FrH₂PO₂ in No. 62 / r2SCAN meta-GGA / unit-cell volume: 470.2 Å³ / number of atoms in the cell: 24 / volume per atom: 19.59 Å³
La₂PtCuC in No. 123 / DFT (PBEsol) / volume of the conventional unit cell: 107.1 Å³ / number of atoms in the cell: 5 / volume per atom: 21.42 Å³
SiGe in No. 40 / DFT-LDA / volume of the conventional unit cell: 329.8 Å³ / number of formula units Z: 8 / volume per atom: 20.61 Å³
Y2GeSiO7 in Cm / MACE-MPA-0 (machine-learned potential) / cell volume: 307.5 Å³ / number of atoms in the cell: 22 / volume per atom: 13.98 Å³
TiNbS4 in P-4m2 / DFT (PBE) / unit cell volume (Z = 1): 111.8 Å³
NaNdZr₂O₆ in No. 225 / LAK / cell volume V (40 atoms): 570.6 Å³ / volume per atom: 14.26 Å³
BaSrZrNbO₆ in No. 147 / r2SCAN meta-GGA / unit cell volume: 588.8 Å³ / number of formula units Z: 4
Cd2Zn3STe4 in R3m / Stillinger-Weber (force field) / cell volume (hexagonal axes): 852.8 Å³ / number of formula units Z: 3